Crystal  Space group  System  Method  Remark  Result
Mg1 Ru2 Sn2  P4/mbm  neutral ruthenium vacancy, 30-site supercell  DFT-HSE06  -  density of states within about 0.4 eV of the Fermi level 0.275 states/eV per atom
Bi1 Cu1 Li4 O6  C2  -  DFT-r2SCAN  -  electrons per atom (filled shells, O 2p) 5.1; band centre from the valence band top (filled shells, O 2p) -2.22 eV
ordered Zr0.75Ti0.25Se2  R-3m  2D sheet, thickness of 2 layers  r2SCAN+D3(BJ)  -  cleavage energy 0.3 J/m2
Ag2 Ge1 Te3  Imm2  -  DFT-r2SCAN  metallic, and in good metals electrons carry most of the heat; the lattice part leaves out scattering by electrons, so may be too high  lowest optical phonon at the zone centre (negative if imaginary) 22.39 cm⁻¹; mean lattice thermal conductivity at 300 K 1.130 W/(m K); mean lattice thermal conductivity at 300 K with a single isotope of each element 1.138 W/(m K)